First-principles data

## TiWCo9Cu (R3m)
r2SCAN meta-GGA results
remark: doubtful
unit cell volume (hexagonal axes): 408.3 Å³
number of formula units Z: 3

## KInMo2O8 (P-3m1)
PET-MAD-S 1.6 (machine-learned potential) results
unit cell volume (12 atoms): 213.5 Å³

## YHfPt4Si2 (P-6m2)
DFT (PBEsol) results
unit cell volume (Z = 1): 135.4 Å³

## LiBiO3 (R-3)
SevenNet-0+D3(BJ) (machine-learned potential) results
unit cell volume (hexagonal axes): 374.5 Å³
number of atoms in the cell: 30